crystal & space group & theory & result \\
\hline
Ce3Au3Sb4 (cerium gold antimonide) & I-43d & r2SCAN+rVV10 & unsigned on-site spin magnetic moment (Ce, w/ SOC) 0.99 Bohr magnetons; total spin moment (SOC included) 0.99 μB per formula unit \\
EuSnI4 & P2/m & r2SCAN+rVV10 & unsigned on-site spin magnetic moment (Eu, w/ SOC) 6.90 Bohr magnetons; total spin moment (SOC included) 6.98 μB per formula unit \\
Y-Co-Sn compound Y12Co6Sn & Im-3 & r2SCAN & unsigned on-site spin magnetic moment (Co, w/ SOC) 0.97 Bohr magnetons; total spin moment (SOC included) 0.55 μB per formula unit \\
Cs3Pb2CuF9 (cesium lead copper fluoride) & C2/m & r2SCAN & unsigned on-site spin magnetic moment (Cu, w/ SOC) 0.75 Bohr magnetons \\
Cr2Pd9Bi & P4/mmm & r2SCAN & unsigned on-site spin magnetic moment (Cr, w/ SOC) 3.42 Bohr magnetons \\
cubic Laves phase HfCr2 & - & r2SCAN & unsigned on-site spin magnetic moment (Cr, w/ SOC) 2.10 Bohr magnetons \\
Ru-Pd-Pt compound RuPdPt6 & P4/mmm & r2SCAN & unsigned on-site spin magnetic moment (Ru, w/ SOC) 1.49 Bohr magnetons \\
FePt2Ag & P4/mmm & r2SCAN & unsigned on-site spin magnetic moment (Fe, w/ SOC) 3.40 Bohr magnetons \\
Sr2ZnSbO6 & P2_1/c & r2SCAN & unsigned on-site spin magnetic moment (O, w/ SOC) 0.15 Bohr magnetons; total spin moment (SOC included) 1.00 μB per formula unit \\
Ta-Co-Pd compound TaCo4Pd & F-43m & r2SCAN & unsigned on-site spin magnetic moment (Ta, w/ SOC) 0.47 Bohr magnetons; unsigned on-site spin magnetic moment (Co, w/ SOC) 1.79 Bohr magnetons; total spin moment (SOC included) 6.05 μB per formula unit \\
HfFe4P2 (hafnium iron phosphide) & P4_2/mnm & r2SCAN & unsigned on-site spin magnetic moment (Fe, w/ SOC) 2.42 Bohr magnetons; total spin moment (SOC included) 9.21 μB per formula unit \\
Mn-Cu-Au compound MnCuAu4 & C2/m & r2SCAN & unsigned on-site spin magnetic moment (Mn, w/ SOC) 4.20 Bohr magnetons \\